Computed values

| Crystal | Space group | System | experiment | Functional | Result |
|---|---|---|---|---|---|
| tin oxide (SnO2) | - | thin (001)-oriented layer, thickness ~8 Å, Se replacing the outermost O atoms | - | DFT (PBEsol) | mean distance to the nearest neighbour 2.158 Å; height between the outermost atoms 8.423 Å; distance from a replaced site to the nearest atom of the rest of the film 2.553 Å |
| contact with 2 atomic layers of MgS sandwiched between Ca and InP(110) | - | - | - | LDA | electron barrier 0.152 eV; work of separation 1.26 J/m²; pinning slope S 0.44 |
| alpha-Sn | Fd-3m | - | Debye temperature = 210 K (gray); Sn (I41/amd): Poisson's ratio = 0.34 (298 K), Vickers hardness = 7 kgf/mm² (microhardness), longitudinal speed of sound = 3.32 km/s (293 K, isotropic solid), transverse speed of sound = 1.67 km/s (298 K) | DFT (PBE) | Poisson's ratio (Hill average) 0.248; Vickers hardness (empirical estimate) 3.101 GPa; longitudinal speed of sound in a polycrystal 3.406 km/s; transverse speed of sound in a polycrystal 1.970 km/s; elastic Debye temperature 194.9 K |
| ordered Ga0.5Al1.5O3 | R3 | temperature: 300 | - | PET-OMAD, anharmonic (SCPH), on a structure that the potential relaxed and DFT didn't | lowest static frequency in the superlattice at 300 K by SCPH in a learned potential 120 cm⁻¹; static frequency of the softest mode that doubles the cell at 300 K by SCPH in a learned potential 155 cm⁻¹; static frequency of the lowest optical mode at Γ, if it's polar, at 300 K by SCPH in a learned potential 209 cm⁻¹; anharmonicity σ at 300 K by SCPH in a learned potential 0.20; vibrational free energy at 300 K by SCPH in a learned potential 70.1 meV per atom; temperature from which it is stable by SCPH in a learned potential 0.0 K |
| Ca2MgHg | Fm-3m | - | - | DFT (PBEsol) | density 4.64 g/cm³; states at Fermi level 0.72 per eV per atom |
| lead chromium telluride (PbCrTe3) | - | nanosheet | - | DFT (PBEsol) | work function 4.85 eV |
| yttrium scandium ruthenium telluride (Y3Sc3RuTe2) | P-62m | - | - | DFT (r2SCAN) | root-mean-square Fermi velocity 1.94 10⁵ m/s; ratio of the highest to the lowest plasma frequency 1.29 |
| Mn6Co6BP5 | P-62m | - | - | DFT (r2SCAN) | formation energy -0.55 eV/atom |